Simulation summary

compound & symmetry & case & theory & remark & result \\
\hline
tetragonal Hf$_{3}$Si$_{2}$ & P4/mbm, #127 & - & r²SCAN & - & permittivity at 633 nm (ε1) 6.3; permittivity at 633 nm (ε2) 18 \\
trigonal Al$_{5}$GaP$_{5}$As & P3m1, #156 & Zn$_{Al}$ (site 4 of 5), 1 in every 20 substituted & PBEsol & doubtful & net spin moment of the cell 0.323 μB; largest spin moment on one atom 0.026 μB \\
monoclinic Pb$_{3}$CaGe$_{2}$O$_{8}$ & C2, #5 & +0.5% uniaxial strain parallel to [010] & r²SCAN & - & volume 15.3 Å³/atom \\
SrSi/Si(111) interface, with segregated Sn & - & - & r²SCAN & - & interface energy 0.35 J/m² \\
tetragonal W$_{4}$MgO$_{12}$ & P-42m, #111 & - & HSE06 & - & calculated band gap 0.00 eV \\
monoclinic Mo$_{3}$ScZnO$_{8}$ & Cc, #9 & - & HSE06 & - & calculated band gap 1.55 eV \\
orthorhombic Cu$_{2}$SiSeS$_{2}$ & Imm2, #44 & - & r²SCAN & - & mean longitudinal polar phonon 40 meV \\
tetragonal Al$_{5}$CoV & P4/mmm, #123 & - & r²SCAN & - & calculated band gap 0.00 eV \\
orthorhombic Al$_{2}$CaSe$_{2}$S$_{2}$ & Cccm, #66 & T = 600 K & r²SCAN & - & frequency below which heat is carried (50%) 60 cm-1; frequency below which heat is carried (90%) 389 cm-1 \\
C17H19NO2S & Cc & - & r²SCAN & - & r2SCAN gap without the coupling 3.15 eV \\
orthorhombic Pt$_{3}$Mo & Pmmn, #59 & - & SevenNet-0 (machine-learned potential) & - & lowest optical phonon at the zone centre (negative if imaginary) 60.38 cm⁻¹ \\
rhombohedral GaCu$_{3}$Sc$_{2}$ & R-3m, #166 & - & r²SCAN & - & width of hyperbolic range 0.00 eV; mean interband ε2 from 800 to 2500 nm 41 \\
Sr2PuHfN4 & P2/m & - & r²SCAN & - & states at the Fermi level 0.010 per eV per atom \\
BaCa2Br6 & P-31m & - & AFQMC on cohesion (with the RPA's size correction) & - & cohesive energy by AFQMC 3.959 eV per atom; share of the cohesive energy that comes from correlation 22 % \\
trigonal NbWTiC$_{3}$ & P3m1, #156 & - & HSE06 & - & density of states within about 0.2 eV of the Fermi level 0.270 states/eV per atom; shear modulus (Hill average) 228.8 GPa; Young's modulus (Hill average) 559.4 GPa; elastic constant C11 637.0 GPa; elastic constant C12 168.4 GPa; elastic constant C13 204.4 GPa \\
crystalline Nb3HfN4 on amorphous Al2O3 with 7 O/nm² between them & - & - & r²SCAN & a learned potential made the glass & work function of the parted electrode 5.856 eV \\
monoclinic LaTl$_{5}$S$_{4}$ & C2/m, #12 & - & r2SCAN+rVV10 & - & volume 29.3 Å³/atom \\
La2RuCu3Ge4 & P-4m2 & - & r²SCAN & - & states at the Fermi level per eV per atom of its element (La 5d) 0.61; states at the Fermi level per eV per atom of its element (La 4f) 0.084; states at the Fermi level per eV per atom of its element (Ru 4d) 0.95; states at the Fermi level per eV per atom of its element (Cu 3d) 0.12; states at the Fermi level per eV per atom of its element (Ge 4s) 0.044; states at the Fermi level per eV per atom of its element (Ge 4p) 0.30 \\
monoclinic GaNaP & C2/m, #12 & - & r²SCAN & - & volume 21.3 Å³/atom \\
spinel MgSc2Se4 & Fd-3m & Br on Se's site & HSE06 & - & transition level above valence band (+1/0) 2.00 eV; transition level below conduction band (+1/0) 0.03 eV \\
monoclinic ZnSeO$_{3}$·H$_{2}$O & P2$_{1}$/c, #14 & mobile holes (h⁺) & r2SCAN + SOC & - & Seebeck coefficient at 300 K (doping 1e+18 per cm³) 721 μV/K; Seebeck coefficient at 300 K (doping 1e+19 per cm³) 523 μV/K; Seebeck coefficient at 300 K (doping 1e+20 per cm³) 326 μV/K; Seebeck coefficient at 300 K (doping 1e+21 per cm³) 141 μV/K \\
FeAlV2O8 & P-1 & - & r2SCAN+U, with HSE06's ε∞ & - & highest vibration at Γ, with the longitudinal shift 1062 cm⁻¹; static birefringence 5.14 \\
orthorhombic MnLuCsSe$_{3}$ & Cmcm, #63 & - & r2SCAN+rVV10 & - & formation energy -1.66 eV/atom \\
cubic ZnYb$_{2}$Se$_{4}$ & Fd-3m, #227 & - & r2SCAN+rVV10 & - & mean Bader basin volume (Yb) 15.1 Å³; mean Bader basin volume (Zn) 15.0 Å³; mean Bader basin volume (Se) 33.7 Å³ \\